Calculations on Y2CoNiGe4 (No. 38) with r²SCAN yield a resistivity–mean free path product along the worst axis of 37.3 ×10⁻¹⁶ Ω m².

With r2SCAN+rVV10, we obtain for ZrBi4 (No. 121) a nearest-neighbour Zr–Bi distance of 3.02 angstrom.

With HSE06 with spin–orbit coupling, we obtain for the junction between AlAsP (P fraction 0.125) and AlGaAs (Al fraction 0.3125) (substrate: GaAs(001)) a conduction band offset Ec(Al0.3125Ga0.6875As) − Ec(AlAs0.875P0.125) of 0.201 eV, a valence band offset Ev(AlAs0.875P0.125) − Ev(Al0.3125Ga0.6875As) of -0.457 eV, a calculated Eg(AlAs0.875P0.125) of 1.974 eV and a calculated Eg(Al0.3125Ga0.6875As) of 1.718 eV.

With r2SCAN+rVV10, we obtain for Ce4Sb3 (I-43d) a Fermi-level DOS projected onto Ce 5d orbitals (per eV per Ce atom) of 0.45, a Fermi-level DOS projected onto Ce 4f orbitals (per eV per Ce atom) of 0.27, a Fermi-level DOS projected onto Sb 5s orbitals (per eV per Sb atom) of 0.005 and a Fermi-level DOS projected onto Sb 5p orbitals (per eV per Sb atom) of 0.035.